Simulation summary

C₆H₁₄Ge₃N₂O₆ in P2₁2₁2 by r2SCAN+rVV10 → conduction-band effective mass 0.96 m0
Cl3 Cu1 Na2 in I4/mmm by TASK → conduction-band effective mass 0.50 m0
K1 S1 Tl1 in P2₁/m by r2SCAN+rVV10 → conduction-band effective mass 0.45 m0
ordered Zn₀.₅Hg₀.₅S₀.₅Se₀.₅ in P3m1 by GLLB-SC → conduction-band effective mass 0.08 m0